Calculated properties

[r2SCAN] LaAu11Al [No. 12]: states at the Fermi level = 0.28 per eV per atom
[r2SCAN+SOC] Pb3Sn3S4Se2 [No. 156], -1% [11-20] uniaxial strain (remark: doubtful: the cells may differ in a second way, such as a distortion that only some of them made, so their differences needn't come from the stated change): energy relative to the unstrained cell = -0.182 meV/atom
[HSE06] SrV4O10 [No. 2]: calculated least direct gap = 2.01 eV, calculated band gap with spin-orbit coupling = 2.01 eV
[r2SCAN] ZrNiRuAl [No. 216]: unscreened plasma energy of free electrons = 4.00 eV, lowest plasmon = 15.76 eV, sunlight absorbed by an opaque piece = 49 %, daylight through a 10 nm film = 28 %, mean interband ε2 from 800 to 2500 nm = 27